Calculated properties

* Ca2CrNbO6 (P21/c), Nb 3d core level, reference: niobium, in space group 229: r2SCAN binding energy relative to the valence band maximum 205.69 eV, chemical shift of the core level 3.39 eV, initial-state component of the XPS chemical shift 1.87 eV, core-hole screening contribution to the binding energy shift 1.51 eV
* BiNbO4 (Pnna), Nb 3d5/2 core level: HSE06 binding energy relative to the valence band maximum 203.06 eV
* PtSnS (Pca21), Pt 4f core level, reference: platinum, in space group 225: r2SCAN binding energy relative to the valence band maximum 72.01 eV, chemical shift of the core level 0.94 eV, initial-state component of the XPS chemical shift -0.02 eV, core-hole screening contribution to the binding energy shift 0.96 eV
* beta-gadolinium molybdate (P4̄2₁m, #113), Mo 3d5/2 XPS peak: HSE06 binding energy relative to the valence band maximum 228.19 eV
* forsterite (Mg2SiO4) (Pnma), Si 2p3/2 core level: HSE06 binding energy relative to the valence band maximum 98.35 eV